DFT results

When Na2ZnSi (Cmcm, no. 63) is calculated with DFT-r2SCAN, the magnetic moment is 0.00 μB/formula unit.
We ran r2SCAN+rVV10 on Co2HfWO8 (Amm2, no. 38) (remark: not the ground state) and found that its magnetic moment is 8.00 μB/formula unit.
We ran r2SCAN+rVV10 on Ni2CoTe3 (P21/m, no. 11) and found that its total spin moment per formula unit is 1.64 μB.
When SrMn2As2 (P-3m1, no. 164) is calculated with DFT-HSE06 (remark: not the ground state; doubtful: it relaxed to a cell whose proportions differ from the given one's by over 8%), the total spin moment is 10.00 μB per formula unit.